Calculated properties

We ran r2SCAN on Cd₂ScSbO₆ [R3, rhombohedral] and found that its mean electron effective mass is 0.32 m_e.
When Pb3ZrTi2O9 [Pmm2] is calculated with r2SCAN, the highest polar longitudinal frequency is 822 cm-1.
When Mg₂CrF₆ [P4₂/mnm, tetragonal] is calculated with r2SCAN+U, the energy above hull is 33 meV/atom and the density is 3.47 g/cm³.
We ran r2SCAN on TaW₂ [C2/m, monoclinic] and found that its plasma frequency is 6.33 eV, its rms Fermi velocity is 8.01 ×10⁵ m/s, its resistivity times mean free path is 10.7 ×10⁻¹⁶ Ω m², its lowest plasma frequency is 5.71 eV, its highest plasma frequency is 6.76 eV and its resistivity times mean free path along best axis is 9.23 ×10⁻¹⁶ Ω m².
We ran r2SCAN+rVV10 on Sr2Ca2Mg [I4/mmm] and found that its bulk modulus is 17 GPa.
We ran r2SCAN+D3(BJ) on ordered Ga₀.₂Al₀.₈P₀.₂As₀.₈ [Imm2, orthorhombic] and found that its hole mass (harmonic mean over directions) is 0.262 m_e.
We ran r2SCAN on Ba₃Ni₄Ge₄ [Immm, orthorhombic] and found that its electrons per atom (filled shells, Ba 5p) is 6.0, its band centre from the Fermi level (filled shells, Ba 5p) is -13.27 eV, its electrons per atom (filled shells, Ni 3d) is 9.0, its band centre from the Fermi level (filled shells, Ni 3d) is -1.61 eV, its electrons per atom (filled shells, Ge 4s) is 1.6 and its band centre from the Fermi level (filled shells, Ge 4s) is -8.47 eV.
We ran r2SCAN on MgRhGa₂ [Cmcm, orthorhombic] and found that its states at the Fermi level per eV per atom of its element (Rh 4d) is 0.40, its states at the Fermi level per eV per atom of its element (Ga 4s) is 0.037 and its states at the Fermi level per eV per atom of its element (Ga 4p) is 0.37.